{"formula": "Ca2 Li2 Mg1 Sn2 Te6", "sg": "No. 160", "xc": "r²SCAN", "density [g/cm³]": 4.88, "energy above competing phases [meV/atom]": 33, "cohesive energy [eV/atom]": 3.32}
{"formula": "ScMo2N3", "sg": "Cm", "xc": "r²SCAN", "density [g/cm³]": 7.40, "energy above competing phases [meV/atom]": 11, "cohesive energy [eV/atom]": 6.02}
{"formula": "Se2 Te1", "sg": "No. 164", "xc": "r2SCAN+rVV10", "density [g/cm³]": 5.76, "cohesive energy [eV/atom]": 2.64}
{"formula": "glassy 94.2SiO₂-5.8La₂O₃ (mol%)", "xc": "r2SCAN+rVV10", "remark": "a learned potential made the glass", "density [g/cm³]": 2.75}
{"formula": "Ag1 Co4 Ru3", "sg": "No. 8", "xc": "PBEsol", "density [g/cm³]": 10.86, "mean distance to the nearest neighbour [Å]": 2.473, "lattice constant a [Å]": 9.660, "lattice constant b [Å]": 2.646, "lattice constant c [Å]": 8.889, "β of the conventional cell [°]": 119.5}
{"formula": "Al1 S1", "sg": "No. 160", "xc": "r2SCAN+D4", "density [g/cm³]": 2.24, "energy above competing phases [meV/atom]": 40}
{"formula": "Au1 Hf1 Sc2", "sg": "No. 123", "xc": "r²SCAN", "density [g/cm³]": 9.058, "mean distance to the nearest neighbour [Å]": 3.005, "lattice constant a [Å]": 3.225, "lattice constant c [Å]": 8.205, "mean distance from Au to its 12 nearest neighbours [Å]": 3.035}
{"formula": "AgGaSiS4", "sg": "I-4", "xc": "r²SCAN", "density [g/cm³]": 3.68, "energy above competing phases [meV/atom]": 6, "cohesive energy [eV/atom]": 3.85}